formula & space group & functional & result \\
\hline
NbCd3 & Pm-3m & PET-OMat-S (machine-learned potential) & volume of the unit cell (Z = 1) 80.37 Å³ \\
B2Ir5Mg2Ni & P4/mbm & PET-OMat-S (machine-learned potential) & volume of the unit cell 257.3 Å³; number of atoms in the cell 20 \\
AgGa2InLa & I-4m2 & r2SCAN meta-GGA & volume of the unit cell (10 atoms) 218.9 Å³; volume per atom 21.89 Å³ \\
F6Li3V & Pna2_1 & r²SCAN+U & volume of the unit cell (40 atoms) 401.6 Å³ \\